Simulation summary

Crystal	Symmetry	Functional	Orientation-averaged ρλ product [10⁻¹⁶ Ω m²]	ρλ perpendicular to the c-axis [10⁻¹⁶ Ω m²]	(ρλ)_c [10⁻¹⁶ Ω m²]	VRH Poisson's ratio	Polycrystalline longitudinal sound velocity [km s⁻¹]	Polycrystalline shear wave velocity [km s⁻¹]
Zr2TaIn	P4/mmm, #123	DFT (PBEsol)	10.73	8.478	22.89	0.335	4.306	2.146
TaRu2Pt	I-4m2, #119	DFT (PBEsol)	11.59	11.13	12.64	0.263	5.711	3.240
Y2SnSe	R-3m	DFT (PBEsol)	31.06	26.20	49.41	0.325	4.119	2.099